Simulation summary

crystal, space group, method, distance to the next valence band [eV]
hexagonal PbAt2, "P63mc, No. 186", r2SCAN+rVV10, 0.43
ZnAuO2, P-1, DFT-r2SCAN, 0.67
tetragonal LaSbO4, "I41/a, No. 88", DFT-r2SCAN, 0.00
monoclinic Hf3N4, "C2/m, No. 12", DFT-r2SCAN, 0.02
AcScO2S, P4mm, DFT-r2SCAN, 0.00
C18H16N2S3, C2/c, r2SCAN+rVV10, 0.00
monoclinic C13H12N2O2, "Cc, No. 9", r2SCAN+rVV10, 0.00
monoclinic Li6NClF2, "C2/m, No. 12", DFT-r2SCAN, 0.06
trigonal TlAcTeO6, "P-31c, No. 163", DFT-r2SCAN, 0.00
La2GeBr2, R-3m, r2SCAN+rVV10, 0.00
monoclinic NaScGe2O6, "C2/c, No. 15", DFT-r2SCAN, 0.01
Cs2SrGeCl6, Fm-3m, r2SCAN+rVV10, 1.47
triclinic KC4N3, "P-1, No. 2", DFT-r2SCAN, 0.00
trigonal HgTc2O8, "P-3m1, No. 164", r2SCAN+rVV10, 0.00
monoclinic Li2SnS3, "C2/c, No. 15", DFT-r2SCAN, 0.01
Ag2Al2GeS6, C2/m, DFT-r2SCAN, 0.07
monoclinic C13H16O4S, "P21, No. 4", r2SCAN+rVV10, 0.00
LiAcAsH, P4/nmm, DFT-r2SCAN, 0.20
orthorhombic Tl2SeS, "Fmmm, No. 69", r2SCAN+rVV10, 1.15
Li4Er3TmS8, R-3m, DFT-r2SCAN, 0.03
C6H8NNaO5, Ima2, r2SCAN+rVV10, 0.18
monoclinic V2O3(SO4)2, "P21/c, No. 14", DFT-r2SCAN, 0.00
wurtzite AlP, "P63mc, No. 186", DFT-r2SCAN, 0.00
RbPbI2F, P4/mmm, r2SCAN+rVV10, 1.52